compound & symmetry & method & result \\
\hline
KPrGeS$_4$ & P2$_1$, No. 4 & r2SCAN+rVV10 & volume of the unit cell 363.2 Å³; number of atoms in the cell 14 \\
AcAlN$_2$ & P2$_1$/c, No. 14 & r2SCAN+rVV10 & volume of the unit cell 248.2 Å³; number of atoms in the cell 16; volume per atom 15.51 Å³ \\
Y$_2$Pd$_6$B & R$\bar{3}$m, No. 166 & r2SCAN meta-GGA & volume of the unit cell (hexagonal axes) 436.9 Å³; number of formula units Z 3 \\
Zn2BiBr & P3m1 & DFT-LDA & volume of the unit cell 117.8 Å³; number of atoms in the cell 4 \\
CoIr3Sb4Te4 & R3 & r2SCAN meta-GGA & volume of the unit cell (hexagonal axes) 787.7 Å³; number of atoms in the cell 36 \\
Sr$_2$CuSi & P6$_3$/mmc, No. 194 & r2SCAN+rVV10 & volume of the unit cell 249.8 Å³; number of atoms in the cell 8 \\
In$_6$AlAs$_7$ & R3m, No. 160 & PET-MAD-S 1.6+D3(BJ) (machine-learned potential) & volume of the unit cell (hexagonal axes, 42 atoms) 1141 Å³ \\
Cu$_2$Co$_2$PtNi & P4/mmm, No. 123 & DFT (PBEsol) & volume of the unit cell 69.67 Å³; number of formula units Z 1 \\
BaHgO$_2$ & P6$_3$22, No. 182 & r2SCAN meta-GGA & volume of the unit cell 508.1 Å³; number of atoms in the cell 24 \\
NH$_4$FeS$_2$ & I$\bar{4}$2d, No. 122 & r2SCAN meta-GGA & volume of the unit cell 436.8 Å³; number of formula units Z 4; volume per atom 13.65 Å³ \\
Ba$_2$NiRhO$_6$ & P6$_3$mc, No. 186 & r2SCAN+U & volume of the unit cell (20 atoms) 269.4 Å³ \\
HfNb$_2$O$_6$ & I4/mmm, No. 139 & DFT-LDA & volume of the unit cell 181.6 Å³; number of formula units Z 2; volume per atom 10.09 Å³ \\